DFT results

larnite (calcium orthosilicate) | DFT-r2SCAN | depth of the self-trapped hole's level 2.79 eV | hole self-trapping energy 1.174 eV